Y<sub>3</sub>FeAlS<sub>7</sub> (space group No. 173) was studied in HSE06, where its calculated smallest direct gap equals 2.79 eV.

When AlN (P63mc) is measured, the thermal conductivity is 2.85 W/(cm K) (2H), the thermal conductivity is 2.5 W/(cm K) (wurtzite, single crystal, 300 K) and the thermal conductivity is 2.85 W/(cm K), or 285 W/(m K) (wurtzite, 300 K, highest measured value). wurtzite AlN (space group P63mc) was studied in r²SCAN, where its average lattice thermal conductivity at 300 K equals 332.9 W/m·K, its κ<sub>L</sub> (⊥ c, 300 K) equals 344.9 W/m·K, its c-axis phonon thermal conductivity κ<sub>ph</sub> at T = 300 K equals 309.0 W/m·K and its mean phonon thermal conductivity κ<sub>ph</sub> at 300 K, excluding phonon-isotope scattering equals 333.3 W/m·K.

sodium nickel carbonophosphate (space group No. 11) was studied in HSE06, where its largest magnitude of the magnetisation integrated over one Ni-centred atomic sphere equals 1.73 Bohr magnetons.

a (110)-oriented ZrIr surface (space group No. 221) (top layer ZrIr, then ZrIr) was studied in r²SCAN, where its surface energy equals 1.36 J/m².

Bi<sub>4</sub>MgO<sub>8</sub> (space group No. 2) was studied in HSE06 with spin–orbit coupling, where its undoped conductivity σ divided by scattering time τ at 900 K equals 0.00036 ×10¹⁸ per Ω m s.

YV<sub>6</sub>Sn<sub>2</sub>Ge<sub>4</sub> (space group No. 191) was studied in r²SCAN, where its nearest-neighbour V–V distance equals 2.62 Å, its minimum V–Ge interatomic distance equals 2.63 Å, its minimum V–Sn interatomic distance equals 2.79 Å and its minimum Y–Ge interatomic distance equals 2.79 Å.

LiPtGa<sub>2</sub> (space group No. 225) was studied in r²SCAN, where its spectral position of the reflectivity minimum equals 500 nm and its reflectivity at the dip wavelength equals 40 %.

Within HSE06 with spin–orbit coupling, alpha-tantalum hemicarbide (space group No. 164) is found to have an intrinsic S<sub>aa</sub>(300 K) of -34 μV/K, an intrinsic S<sub>aa</sub>(600 K) of -62 μV/K, an intrinsic S<sub>aa</sub>(900 K) of -79 μV/K, a c-axis Seebeck coefficient α<sub>c</sub> (undoped, T = 300 K) of -31 μV/K, a c-axis Seebeck coefficient α<sub>c</sub> (undoped, T = 600 K) of -58 μV/K and a c-axis Seebeck coefficient α<sub>c</sub> (undoped, T = 900 K) of -76 μV/K.

Within r²SCAN, Sc<sub>2</sub>GaAl<sub>2</sub> (space group No. 38) is found to have an elastic stiffness C44 of 76.8 GPa, an elastic stiffness C55 of 60.1 GPa and an elastic stiffness C66 of 94.5 GPa.

Within rVV10, Mg2ScIn (space group P4/mmm) (remark: without LO-TO splitting) is found to have a maximum zone-center phonon frequency (no LO-TO splitting) of 254 cm^-1.

Pd<sub>6</sub>C (space group No. 15) was studied in r²SCAN, where its total magnetic moment per atom equals 0.00 μB/atom.

Within r²SCAN, amorphous Ni<sub>61</sub>Au<sub>22</sub>P<sub>17</sub> (remark: a learned potential made the glass; the alloy has partly unmixed) is found to have a harmonic heat capacity at 100 K of 0.175 kJ/(kg K), a harmonic heat capacity at 150 K of 0.223 kJ/(kg K), a harmonic heat capacity at 200 K of 0.249 kJ/(kg K), a harmonic heat capacity at 250 K of 0.263 kJ/(kg K), a harmonic heat capacity at 300 K of 0.272 kJ/(kg K) and a harmonic heat capacity at 400 K of 0.282 kJ/(kg K).

C15H7NO3S (space group P-1) was studied in HSE06, where its calculated smallest direct gap equals 2.51 eV and its calculated band gap in the presence of spin-orbit coupling equals 2.46 eV.

Within r²SCAN, BiRhSe (space group P213) is found to have a Kurtz–Perry effective second-harmonic generation coefficient d<sub>KP</sub> of 182 pm/V, a largest nonlinear optical coefficient d with fundamental and second harmonic polarised in the same direction of 249 pm/V, an index of refraction (n) of 5.202 and a nonlinear optical Miller delta δ<sub>M</sub> of 0.010 pm/V.

IrPtAl2 (space group Cmme) was studied in BEEF-vdW, where its volume equals 14.7 Å³/atom.

Within r²SCAN, Mg<sub>2</sub>CdS<sub>3</sub> (space group No. 43) is found to have a bulk modulus K of 60 GPa.

N on O's site in Sn3GeO8 (space group Immm) (site 4h at 0 0.2 0.5, in the growth that favours it most) was studied in r2SCAN with HSE06 band edges, where its defect formation energy ΔH<sub>D</sub>,q (q = +2, E<sub>F</sub> = E<sub>V</sub>) equals 1.33 eV, its defect formation energy ΔH<sub>D</sub>,q (q = 0, E<sub>F</sub> = E<sub>V</sub>) equals 2.63 eV and its defect formation energy ΔH<sub>D</sub>,q (q = -1, E<sub>F</sub> = E<sub>V</sub>) equals 4.96 eV.

Within PET-MAD-S 1.6 (machine-learned potential), Ga<sub>3</sub>PN<sub>2</sub> (space group No. 36) is found to have a lowest zone-center optical phonon frequency (negative if imaginary) of 108.1 cm^-1.

Within PBEsol+U, Cu<sub>4</sub>P<sub>2</sub>O<sub>9</sub> (space group No. 62) (in the Ni<sub>4</sub>P<sub>2</sub>O<sub>9</sub> lattice) is found to have a calculated band-gap energy of 1.19 eV.

Cr<sub>3</sub>Fe<sub>3</sub>Ir<sub>2</sub>N<sub>2</sub> (space group No. 69) was studied in PBEsol (remark: doubtful), where its volume equals 10.6 Å³/atom.

BaCuAuF<sub>6</sub> (space group No. 5) was studied in HSE03, where its lowest zone-center optical phonon frequency (negative if imaginary) equals 52.06 cm^-1.

Within r²SCAN, LaNiCuZn<sub>2</sub> (space group No. 44) is found to have a volume-normalized absorption cross section of a small nanosphere in water (400–700 nm) of 19 μm²/μm³ and a volume-normalized absorption cross section of a small nanosphere in water (700–1350 nm) of 3.9 μm²/μm³.

Within HSE06, La<sub>3</sub>AsTe<sub>2</sub> (space group No. 71) is found to have a calculated band gap in the presence of spin-orbit coupling of 0.00 eV.

Within r2SCAN+U, RbCdUBr<sub>6</sub> (space group No. 163) is found to have an abs(m<sub>spin</sub>) on U (SOC) of 2.68 Bohr magnetons and a total spin moment M<sub>spin</sub> with spin–orbit coupling (SOC) of 2.90 μB per formula unit.

a film of Ta<sub>2</sub>N (11-2-1) on AgScSe<sub>2</sub> (10-12) was studied in r2SCAN+rVV10, where its shortest film–substrate distance equals 2.23 Å and its interfacial dipole energy equals 0.09 eV.

gamma-magnesium silver antimonide was studied in r²SCAN, where its total magnetic moment per atom equals 0.00 μB/atom.

U<sub>2</sub>Fe<sub>12</sub>P<sub>7</sub> (space group No. 174) was studied in r²SCAN, where its ω<sub>p</sub> equals 0.98 eV, its Fermi-surface rms average of v<sub>F</sub> equals 1.15 ×10⁵ m/s, its ρ<sub>0</sub> × λ equals 70.7 ×10⁻¹⁶ Ω m², its minimum plasma frequency equals 0.49 eV, its maximum plasma frequency equals 1.54 eV and its resistivity × MFP along the best axis equals 31.4 ×10⁻¹⁶ Ω m².

NaBaIF<sub>2</sub> (space group No. 99) was studied in r2SCAN+rVV10, where its ΔE<sub>hull</sub> equals 69 meV per atom, its cohesive energy of the solid equals 4.38 eV/atom, its D<sub>calc</sub> equals 4.00 g/cm3 and its SOC-corrected formation energy equals -3.060 eV/atom.

ordered Ge<sub>0.875</sub>Si<sub>0.125</sub> (space group No. 8) (sheared by +4.5% between the [100] and [010] axes) was studied in HSE06, where its calculated minimum vertical band gap equals 0.711 eV, its strain energy equals 6.845 meV per atom and its shear component of the stress tensor equals 2.159 GPa.

Within r2SCAN+U, AgZnNi<sub>2</sub>F<sub>8</sub> (space group No. 12) is found to have a ΔE<sub>hull</sub> of 36 meV per atom and a D<sub>calc</sub> of 5.06 g/cm3.

Ba<sub>8</sub>NiAu<sub>2</sub>Zn (space group No. 10) was studied in r²SCAN, where its volume equals 48.4 Å³/atom.

Within r2SCAN+U, Mn<sub>3</sub>SnO<sub>6</sub> (space group No. 7) is found to have a largest sphere-integrated spin magnetic moment of 4.14 Bohr magnetons, a splitting between spin-up and spin-down bands averaged over the top 1 eV of filled states of 0.018 eV and an average spin splitting in the lowest 1 eV of unoccupied states of 0.017 eV.